Simulation summary

Compound & Space group & Functional & Result \\
\hline
NiCr3(SO4)6 & R3 & r2SCAN+U & u_rms of Ni along c at 298 K 0.085 Å; r.m.s. amplitude of thermal vibration of Ni transverse to the c-axis at T = 298 K 0.082 Å; u_rms of Cr along c at 298 K 0.071 Å; r.m.s. amplitude of thermal vibration of Cr transverse to the c-axis at T = 298 K 0.072 Å; u_rms of S along c at 298 K 0.079 Å; r.m.s. amplitude of thermal vibration of S transverse to the c-axis at T = 298 K 0.073 Å \\
IrO6W & P2_1/c & r²SCAN & RMS atomic displacement (Ir, a axis, 298 K) 0.052 Å; √⟨u_b²⟩ of Ir at 298 K 0.052 Å; u_rms of Ir along c at 298 K 0.055 Å; RMS atomic displacement (W, a axis, 298 K) 0.062 Å; √⟨u_b²⟩ of W at 298 K 0.061 Å; u_rms of W along c at 298 K 0.064 Å \\
Ca2BiInO6 & R-3 & r²SCAN & u_rms of O along c at 298 K 0.118 Å; r.m.s. amplitude of thermal vibration of O transverse to the c-axis at T = 298 K 0.093 Å \\
molybdenum sulfide selenide & P-3m1 & r2SCAN+rVV10 & u_rms of Mo along c at 298 K 0.077 Å; r.m.s. amplitude of thermal vibration of Mo transverse to the c-axis at T = 298 K 0.060 Å; u_rms of Se along c at 298 K 0.081 Å; r.m.s. amplitude of thermal vibration of Se transverse to the c-axis at T = 298 K 0.071 Å; u_rms of S along c at 298 K 0.081 Å; r.m.s. amplitude of thermal vibration of S transverse to the c-axis at T = 298 K 0.074 Å \\
SrCaZnBi2 & Cmc21 & r2SCAN+rVV10 & RMS atomic displacement (Sr, a axis, 298 K) 0.113 Å; √⟨u_b²⟩ of Sr at 298 K 0.107 Å; u_rms of Sr along c at 298 K 0.164 Å; RMS atomic displacement (Ca, a axis, 298 K) 0.105 Å; √⟨u_b²⟩ of Ca at 298 K 0.124 Å; u_rms of Ca along c at 298 K 0.101 Å \\
Hg3S4Tl2 & C2/c & r2SCAN+rVV10 & RMS atomic displacement (S, a axis, 298 K) 0.142 Å; √⟨u_b²⟩ of S at 298 K 0.124 Å; u_rms of S along c at 298 K 0.144 Å \\
Eu2HoO6Ta & P2_1/c & r²SCAN & RMS atomic displacement (Eu, a axis, 298 K) 0.085 Å; √⟨u_b²⟩ of Eu at 298 K 0.084 Å; u_rms of Eu along c at 298 K 0.084 Å; RMS atomic displacement (Ho, a axis, 298 K) 0.065 Å; √⟨u_b²⟩ of Ho at 298 K 0.063 Å; u_rms of Ho along c at 298 K 0.064 Å \\
BaF4Fe & Cmc2_1 & r2SCAN+U & RMS atomic displacement (F, a axis, 298 K) 0.122 Å; √⟨u_b²⟩ of F at 298 K 0.146 Å; u_rms of F along c at 298 K 0.139 Å \\
cesium hexafluorohafnate & P-3m1 & r²SCAN & u_rms of Cs along c at 298 K 0.152 Å; r.m.s. amplitude of thermal vibration of Cs transverse to the c-axis at T = 298 K 0.140 Å; u_rms of Hf along c at 298 K 0.127 Å; r.m.s. amplitude of thermal vibration of Hf transverse to the c-axis at T = 298 K 0.114 Å; u_rms of F along c at 298 K 0.176 Å; r.m.s. amplitude of thermal vibration of F transverse to the c-axis at T = 298 K 0.168 Å \\
CuSe3SnY & P2_1/m & r²SCAN & RMS atomic displacement (Y, a axis, 298 K) 0.101 Å; √⟨u_b²⟩ of Y at 298 K 0.106 Å; RMS atomic displacement (Cu, a axis, 298 K) 0.158 Å; √⟨u_b²⟩ of Cu at 298 K 0.130 Å; u_rms of Cu along c at 298 K 0.141 Å \\
chalcopyrite cadmium germanium phosphide & - & r²SCAN & u_rms of Cd along c at 298 K 0.117 Å; r.m.s. amplitude of thermal vibration of Cd transverse to the c-axis at T = 298 K 0.109 Å; u_rms of Ge along c at 298 K 0.084 Å; r.m.s. amplitude of thermal vibration of Ge transverse to the c-axis at T = 298 K 0.086 Å; u_rms of P along c at 298 K 0.094 Å; r.m.s. amplitude of thermal vibration of P transverse to the c-axis at T = 298 K 0.089 Å \\
copper silver selenide & Cmcm & r²SCAN & RMS atomic displacement (Ag, a axis, 298 K) 0.239 Å; √⟨u_b²⟩ of Ag at 298 K 0.261 Å; u_rms of Ag along c at 298 K 0.157 Å; RMS atomic displacement (Cu, a axis, 298 K) 0.146 Å; √⟨u_b²⟩ of Cu at 298 K 0.162 Å; u_rms of Cu along c at 298 K 0.174 Å \\